Calculations on monoclinic La<sub>2</sub>IrAuGa (space group P2<sub>1</sub>/m, No. 11) with r2SCAN meta-GGA yield a unscreened plasma energy of free electrons of 3.03 eV, a least unscreened plasma energy over polarisations of 2.57 eV, a lowest plasmon of 12.79 eV, a sunlight absorbed by an opaque piece of 43 %, a daylight through a 10 nm film of 27 % and a width of hyperbolic range of 0.00 eV.